r²SCAN+rVV10 run on ZrBr in R3̄m finished: distance to the convex hull = 0.0 meV atom⁻¹, cohesive energy (E_coh) = 4.91 eV per atom, DOS at E_F = 0.16 per eV per atom, bare linear specific-heat coefficient γ_b = 0.74 mJ/(mol K²), density ρ = 5.66 g/cm^3
PBEsol+DMFT run on Nb2Os in P-3m1 finished: coefficient of the T-linear term in the electronic heat capacity = 4.167 mJ/(mol K²)
PBEsol+DMFT run on TiVMo₂N₂ in Amm2 finished: coefficient of the T-linear term in the electronic heat capacity = 10.344 mJ/(mol K²)
DFT (r2SCAN) run on Ag₇Al₃ in C2/m finished: distance to the convex hull = 28 meV atom⁻¹, cohesive energy (E_coh) = 3.12 eV per atom, DOS at E_F = 0.26 per eV per atom, bare linear specific-heat coefficient γ_b = 6.1 mJ/(mol K²), density ρ = 8.40 g/cm^3
DFT (r2SCAN) run on BiAlRuO₆ in P4₂nm finished: lattice vibrational entropy at 50 K = 7.2 J/(mol K), lattice vibrational entropy at 100 K = 30.6 J/(mol K), lattice vibrational entropy at 200 K = 91.8 J/(mol K), lattice vibrational entropy at 298 K = 149.4 J/(mol K), lattice vibrational entropy at 600 K = 281.7 J/(mol K), lattice vibrational entropy at 1000 K = 390.6 J/(mol K)
PBEsol+DMFT run on La₂Pd₃CuGa₄ in P4̄m2, -1.6% axial strain in the [100] direction finished: coefficient of the T-linear term in the electronic heat capacity = 15.90 mJ/(mol K²)
PBEsol+DMFT run on Zr3V3C5N in P4/mmm, on the lattice of Ti3V3C5N finished: coefficient of the T-linear term in the electronic heat capacity = 16.69 mJ/(mol K²)
r²SCAN+U run on BaPr2NiO5 in Immm finished: lattice vibrational entropy at 50 K = 25.2 J/(mol K), lattice vibrational entropy at 100 K = 74.7 J/(mol K), lattice vibrational entropy at 200 K = 167.4 J/(mol K), lattice vibrational entropy at 298 K = 238.5 J/(mol K), lattice vibrational entropy at 600 K = 382.5 J/(mol K), lattice vibrational entropy at 1000 K = 494.1 J/(mol K)
DFT (r2SCAN) run on CoNi₂PtN in P4/mmm finished: distance to the convex hull = 53 meV atom⁻¹, cohesive energy (E_coh) = 4.93 eV per atom, DOS at E_F = 0.80 per eV per atom, bare linear specific-heat coefficient γ_b = 9.45 mJ/(mol K²), density ρ = 11.82 g/cm^3, E_form (SOC) = -0.024 eV per atom
DFT (PBEsol) run on Ca₃Mg in P6₃/mmc finished: mean linear thermal expansivity at room temperature = 22.37 ppm/°C, Grüneisen coefficient at a temperature of 300 K = 1.186, heat capacity at constant pressure (300 K) = 102.44 J/(mol K), absolute entropy at 298.15 K = 164.36 J/(mol K)
r²SCAN+rVV10 run on In₂SbP in I4̄2d finished: lattice vibrational entropy at 50 K = 26.0 J/(mol K), lattice vibrational entropy at 100 K = 61.2 J/(mol K), lattice vibrational entropy at 200 K = 114.8 J/(mol K), lattice vibrational entropy at 298 K = 150.8 J/(mol K), lattice vibrational entropy at 600 K = 218.4 J/(mol K), lattice vibrational entropy at 1000 K = 268.8 J/(mol K)
DFT (r2SCAN) run on SrCo₂Zn₉ in I4₁/amd finished: distance to the convex hull = 65 meV atom⁻¹, cohesive energy (E_coh) = 2.17 eV per atom, DOS at E_F = 0.44 per eV per atom, bare linear specific-heat coefficient γ_b = 12.5 mJ/(mol K²), density ρ = 7.13 g/cm^3
DFT (r2SCAN) run on PuCoSn in P-62m finished: distance to the convex hull = 98 meV atom⁻¹, cohesive energy (E_coh) = 4.04 eV per atom, DOS at E_F = 1.18 per eV per atom, bare linear specific-heat coefficient γ_b = 8.34 mJ/(mol K²), density ρ = 11.57 g/cm^3, E_form (SOC) = -0.321 eV per atom
DFT (r2SCAN) run on AgMnOSe in P4/nmm finished: distance to the convex hull = 150 meV atom⁻¹, cohesive energy (E_coh) = 3.80 eV per atom, DOS at E_F = 0.27 per eV per atom, bare linear specific-heat coefficient γ_b = 2.52 mJ/(mol K²), density ρ = 5.65 g/cm^3
DFT (r2SCAN) run on HfIn in P2/m finished: distance to the convex hull = 60 meV atom⁻¹, cohesive energy (E_coh) = 4.58 eV per atom, DOS at E_F = 0.72 per eV per atom, bare linear specific-heat coefficient γ_b = 3.38 mJ/(mol K²), density ρ = 11.33 g/cm^3, E_form (SOC) = -0.199 eV per atom
DFT (r2SCAN) run on Ca₂Ru₂Ge₂C in C2/m finished: distance to the convex hull = 0.0 meV atom⁻¹, cohesive energy (E_coh) = 5.16 eV per atom, DOS at E_F = 0.34 per eV per atom, bare linear specific-heat coefficient γ_b = 5.67 mJ/(mol K²), density ρ = 5.76 g/cm^3
DFT (r2SCAN) run on Pt₈Al₂Si in C2/m finished: distance to the convex hull = 68 meV atom⁻¹, cohesive energy (E_coh) = 5.89 eV per atom, DOS at E_F = 0.37 per eV per atom, bare linear specific-heat coefficient γ_b = 9.7 mJ/(mol K²), density ρ = 16.37 g/cm^3, E_form (SOC) = -0.641 eV per atom
DFT (r2SCAN) run on LaAg6Zn6 in Immm finished: distance to the convex hull = 9 meV atom⁻¹, cohesive energy (E_coh) = 2.48 eV per atom, DOS at E_F = 0.36 per eV per atom, bare linear specific-heat coefficient γ_b = 11.0 mJ/(mol K²), density ρ = 8.77 g/cm^3
DFT (r2SCAN) run on Ag₃Sn in which lead replaces 1 of 6 tin atoms finished: excess volume relative to the pure elements = -4.92 %, formation energy relative to the pure elements = 0.000708 eV/atom, energy above competing phases = 0.011 eV/atom
r²SCAN+U run on InCrTeO₆ in P3̄1c finished: lattice vibrational entropy at 50 K = 6.3 J/(mol K), lattice vibrational entropy at 100 K = 29.7 J/(mol K), lattice vibrational entropy at 200 K = 89.1 J/(mol K), lattice vibrational entropy at 298 K = 145.8 J/(mol K), lattice vibrational entropy at 600 K = 275.4 J/(mol K), lattice vibrational entropy at 1000 K = 383.4 J/(mol K)
PET-MAD, harmonic, at constant volume, on a structure that the potential relaxed and DFT didn't run on Ag₂IrGa in P4mm finished: constant-volume heat capacity C_V at 298 K (MLIP, harmonic approximation) = 96.4 J/(mol K)
DFT (r2SCAN) run on La₈RhIr₃Au₃ in R3̄m finished: distance to the convex hull = 34 meV atom⁻¹, cohesive energy (E_coh) = 5.38 eV per atom, DOS at E_F = 0.46 per eV per atom, bare linear specific-heat coefficient γ_b = 16.4 mJ/(mol K²), density ρ = 8.90 g/cm^3, E_form (SOC) = -0.793 eV per atom
r²SCAN+rVV10 run on Rb2CuBr2Cl2 in Cmce finished: isochoric heat capacity C_V at T = 50 K = 89.6 J/(mol K), isochoric heat capacity C_V at T = 100 K = 137.9 J/(mol K), isochoric heat capacity C_V at T = 200 K = 163.1 J/(mol K), isochoric heat capacity C_V at T = 298 K = 168.7 J/(mol K), isochoric heat capacity C_V at T = 600 K = 172.9 J/(mol K), isochoric heat capacity C_V at T = 1000 K = 174.3 J/(mol K)
DFT (r2SCAN) run on LaSc₈ in I4/mmm finished: distance to the convex hull = 99 meV atom⁻¹, cohesive energy (E_coh) = 3.92 eV per atom, DOS at E_F = 1.16 per eV per atom, bare linear specific-heat coefficient γ_b = 24.48 mJ/(mol K²), density ρ = 3.49 g/cm^3
DFT (r2SCAN) run on Ir₃B₂ in Fdd2 finished: distance to the convex hull = 31 meV atom⁻¹, cohesive energy (E_coh) = 6.96 eV per atom, DOS at E_F = 0.57 per eV per atom, bare linear specific-heat coefficient γ_b = 6.75 mJ/(mol K²), density ρ = 16.73 g/cm^3, E_form (SOC) = -0.194 eV per atom
DFT (r2SCAN) run on Pd7CuSb2 in I4/mmm finished: distance to the convex hull = 86 meV atom⁻¹, cohesive energy (E_coh) = 4.05 eV per atom, DOS at E_F = 0.35 per eV per atom, bare linear specific-heat coefficient γ_b = 8.3 mJ/(mol K²), density ρ = 10.17 g/cm^3, E_form (SOC) = -0.273 eV per atom
r²SCAN+U run on Li4Cu3AcF12 in Im-3 finished: distance to the convex hull = 39 meV atom⁻¹, DOS at E_F = 0.76 per eV per atom, bare linear specific-heat coefficient γ_b = 36.0 mJ/(mol K²), density ρ = 5.29 g/cm^3, E_form (SOC) = -2.855 eV per atom
DFT (r2SCAN) run on SrNi₂Al₉ in P6/mmm finished: lattice vibrational entropy at 50 K = 20 J/(mol K), lattice vibrational entropy at 100 K = 84 J/(mol K), lattice vibrational entropy at 200 K = 217 J/(mol K), lattice vibrational entropy at 298 K = 318 J/(mol K), lattice vibrational entropy at 600 K = 515 J/(mol K), lattice vibrational entropy at 1000 K = 665 J/(mol K)
r²SCAN+DMFT at 600 K with a fixed double counting run on Y₁₃Co₂ in P1̄ finished: minimum of the magnetic-ion character at the VBM and at the CBM (DMFT, 0 if gapless or if the gap is set by a wide band) = 0.00 %, electronic heat capacity coefficient by DMFT = 56.2 mJ/(mol K²)
DFT (r2SCAN) run on HfMn2 in P63/mmc finished: isochoric heat capacity C_V at T = 50 K = 17.7 J/(mol K), isochoric heat capacity C_V at T = 100 K = 45.3 J/(mol K), isochoric heat capacity C_V at T = 200 K = 64.8 J/(mol K), isochoric heat capacity C_V at T = 298 K = 70.2 J/(mol K), isochoric heat capacity C_V at T = 600 K = 73.5 J/(mol K), isochoric heat capacity C_V at T = 1000 K = 74.4 J/(mol K)
DFT (PBEsol) run on HfTi₂C in Cmmm finished: wavenumber of the lowest-lying optical phonon at the Brillouin zone centre (negative if imaginary) = 145.8 1/cm, mean linear thermal expansivity at room temperature = 5.773 ppm/°C, Grüneisen coefficient at a temperature of 300 K = 1.007, heat capacity at constant pressure (300 K) = 85.00 J/(mol K), absolute entropy at 298.15 K = 99.88 J/(mol K)
PBEsol+DMFT run on Ru₄FeIr₄ in I4/mmm finished: coefficient of the T-linear term in the electronic heat capacity = 31.122 mJ/(mol K²)